{"compound": "Rh₃Ti₄V", "space_group": "I4/mmm, no. 139", "method": "DFT (r2SCAN)", "absorption cross section per unit volume of a small sphere in water from 400 to 700 nm [μm²/μm³]": 13, "absorption cross section per unit volume of a small sphere in water from 700 to 1350 nm [μm²/μm³]": 2.7}
{"compound": "ordered Y₃SbTe₁.₅S₀.₅", "space_group": "C2/m, no. 12", "method": "r2SCAN+rVV10", "absorption cross section per unit volume of a small sphere in water from 400 to 700 nm [μm²/μm³]": 15, "absorption cross section per unit volume of a small sphere in water from 700 to 1350 nm [μm²/μm³]": 15}